According to DFT (r2SCAN), BaFe4Sb12 (Im-3) has a 5p-projected electron count per Ba site in the occupied bands of 6.0, a band center ε_5p − EF of occupied Ba states of -13.92 eV, a 3d-projected electron count per Fe site in the occupied bands of 7.0, a band center ε_3d − EF of occupied Fe states of -1.75 eV, a 5s-projected electron count per Sb site in the occupied bands of 1.7 and a band center ε_5s − EF of occupied Sb states of -9.37 eV.

At the r2SCAN+U level, NiTiO3 (R3c) shows an average partial charge on nickel by Bader partitioning of 1.34 e, an average partial charge on titanium by Bader partitioning of 2.37 e and an average partial charge on oxygen by Bader partitioning of -1.24 e.

According to r2SCAN+rVV10, C20H13ClS (P-1) has a principal EFG component Vzz at the S site of -24.5 ×10²¹ V/m², a sulfur electric field gradient (EFG) asymmetry parameter of 0.74, an unsigned quadrupole coupling constant (QCC) of S of 41.2 MHz, a highest S NQR frequency of 22.4 MHz, a principal EFG component Vzz at the Cl site of 34.8 ×10²¹ V/m² and a chlorine electric field gradient (EFG) asymmetry parameter of 0.12.

At the r2SCAN+rVV10 level, YPSe3S (P-1) shows a single-axis rms displacement u_rms (Y, 0 K) of 0.046 Å, a single-axis rms displacement u_rms (P, 0 K) of 0.049 Å, a single-axis rms displacement u_rms (Se, 0 K) of 0.048 Å and a single-axis rms displacement u_rms (S, 0 K) of 0.057 Å.

According to r2SCAN shifted to the HSE06 gap, CeNH (F-43m) has an absorption coefficient at 589 nm from direct transitions of 0.00 per μm and an ideal PCE at 0.5 μm absorber thickness (direct transitions only) of 8.3 %.

According to r2SCAN+rVV10, fcc Pd(110)/monoclinic Sr2B2O5(001) (remark: this method failed a lab check: work of separation) has an ideal work of separation of 1.32 J/m².

At the PBEsol+SOC level, HfMnIrRh (F-43m) shows a magnetization M of 1.19 μB per atom.

At the rVV10+SOC level, NdOI (P4/nmm) shows a largest single-site spin moment (m_max) of 2.862 Bohr magnetons and a highest atom-resolved orbital moment mL in absolute value of 2.342 Bohr magnetons.

At the DFT (PBEsol) level, Nb2Ni3Co (R-3m) shows an atomic volume of 12.5 Å^3/atom.

According to DFT (r2SCAN), Li2TeO4 (P4122) (remark: signs depend on the cell's orientation) has a piezoelectric matrix element d14 (strain-charge form) of 1.5 pC/N.

According to DFT (r2SCAN), FeSc4Cl5 (P42/nnm) has an atomic volume of 21.6 Å^3/atom.

At the DFT (r2SCAN) level, NaRuP2O7 (C2) shows a valence-band effective DOS at room temperature of 8.6e+19 per cm³, a splitting between the top valence band and the next same-spin band of 0.38 eV and an energy offset to the valence-band maximum of the other spin channel of 0.34 eV.